Computed values

| formula | symmetry | system | method | remark | result |
|---|---|---|---|---|---|
| ErSi contact to O-terminated diamond (100) | - | - | r2SCAN with HSE06 band edges | this method failed its lab check; 4f levels left out | n-type barrier height 4.49 eV; p-type barrier height 0.80 eV |
| Ca-Rh-Sn compound Ca4RhSn8 | Pmm2 | - | DFT-r2SCAN | - | plasma energy 3.67 eV; root-mean-square Fermi velocity 5.30 ×10⁵ m/s; ρλ 21.0 ×10⁻¹⁶ Ω m²; minimum plasma energy ħω_p 2.06 eV; maximum plasma frequency 4.55 eV; resistivity × MFP along the best axis 13.9 ×10⁻¹⁶ Ω m² |
| V-Mo-Pd compound VMoPd10 | C2/m | - | BEEF-vdW | - | DOS within ~0.4 eV of EF 1.073 states/eV per atom; near-EF spin polarization 16.85 %; maximum spin magnetic moment on a single atom 1.362 μB |
| V2O3(SeO3)2 | P21/c | - | r2SCAN+rVV10 | - | density-of-states mass md* for holes 4.0 m_e; effective density of states for holes at T = 300 K 2e+20 cm⁻³; splitting of the top two valence bands 0.01 eV |
| AgIn5Se4S4 | F-43m | - | r2SCAN+rVV10 | - | total magnetic moment per atom 0.0 μB/atom |
| Pr2MoB2O9 | P-1 | - | DFT-r2SCAN | - | splitting of the top two valence bands 0.04 eV |
| MgGaAlSeS2Te | P1 | -1.6% biaxial strain in the (001) plane | DFT-HSE06 | - | calculated minimum direct band gap 3.016 eV; E_strain 1.964 meV per atom; mean biaxial stress (tension positive) -0.783 GPa |
| monoclinic zirconium dioxide | P2_1/c | complex of a C atom occupying an O lattice site and a F atom occupying an O lattice site | DFT-r2SCAN | C_O–F_O(+7) may not be converged | ε(+7/+5) − Ev 1.41 eV |
| La-Ag-Zn-Sn compound La2Ag3ZnSn4 | P-4m2 | - | DFT-r2SCAN | - | electronic DOS at the Fermi energy 0.28 per eV per atom |
| Au contact to In2AsP (110) | - | - | r2SCAN with HSE06 band edges | this method failed a lab check: a barrier's change between two contacts on one III–V crystal; this method failed a lab check: a barrier's change between two nitrides or other such compounds on Si or Ge | n-type barrier height 0.106 eV; p-type barrier height 0.645 eV |
| BaBe2(BO3)2 | C2/c | - | DFT-r2SCAN | - | mean atoms-in-molecules (AIM) basin volume for Ba 23.3 Å3; mean atoms-in-molecules (AIM) basin volume for Be 1.4 Å3; mean atoms-in-molecules (AIM) basin volume for B 1.5 Å3; mean atoms-in-molecules (AIM) basin volume for O 14.5 Å3 |
| C12H10CuN12 | P-1 | -0.75% biaxial strain in the (001) plane | PBE0-1/3 | - | calculated E_gap 5.7 eV |
| V-Cr-Ir compound V14CrIr | Cmmm | - | DFT-r2SCAN | - | EFG tensor eigenvalue Vzz for Cr 3.72 ×10²¹ V/m²; (Vxx − Vyy)/Vzz at the Cr site 0.01; absolute value of eQV_zz/h at the chromium nucleus 13.5 MHz; max. NQR freq. (Cr) 6.74 MHz |
| K2Ag2ZrSe4 (potassium silver zirconium selenide) | C222 | - | r2SCAN+rVV10 | - | K/G 2.68; vl 2.96 km s⁻¹; transverse elastic wave velocity vt 1.48 km s⁻¹; Debye-averaged speed of sound 1.66 km s⁻¹; Debye temperature 162 K; minimum lattice thermal conductivity κ_min 0.35 W m⁻¹ K⁻¹ |
| KZrCl3 (potassium zirconium chloride) | P6_3/mmc | on the lattice of KTiCl3 | r2SCAN+SOC | doubtful | DOS within ~0.2 eV of EF 0.432 states/eV per atom |
| Pb2Ga2S5 (lead gallium sulfide) | Pbca | - | r2SCAN+rVV10 | - | cell volume per atom 23 Å^3/atom |
| Mg-Au-In compound MgAu6In | I4/mmm | - | DFT-r2SCAN | - | CIELAB lightness L* 88; redness (a*) -3; CIE 1976 b* coordinate 16; C* value in CIELAB color space 16 |
| magnesium metaborate (MgB2O4) | C2/c | (40-1) surface, outermost layer O, subsurface BO, from the bulk band edges | DFT-HSE06 | - | E_vac − E_CBM -0.1 eV |
| CdGaON | Pca21 | - | r2SCAN+rVV10 | - | shear modulus 52 GPa; Young's modulus 140 GPa |
| SrGeOSe2 | P2_12_12_1 | - | DFT-r2SCAN | - | Fröhlich coupling constant α for electrons 1.84; polaron binding energy for electrons 45 meV; polaronic electron mass 0.52 m_e; hole Fröhlich coupling constant 3.11; hole polaron binding energy 76 meV; polaron-renormalised hole mass 2.2 m_e |
| ordered Hg0.5Cd0.5S | Pmn2_1 | - | HSE06 + SOC | - | intrinsic Seebeck coefficient at 900 K -528 μV/K |
| BaMg2Bi2 (0001) covered by rhombohedral Al2O3 (0001) | - | - | r2SCAN+rVV10 | - | work of separation W_sep 1.94 J/m²; shortest film–substrate distance 2.25 angstrom; interface dipole potential step ΔV -0.599 eV |
| Li4PdPtH4 (lithium palladium platinum hydride) | P4/mmm | - | DFT-r2SCAN | - | cell volume per atom 10 Å^3/atom |
| Ti3SiO(110) surface | Cmcm | 11.9 Å film | DFT-PBEsol | - | workfunction 3.7 eV |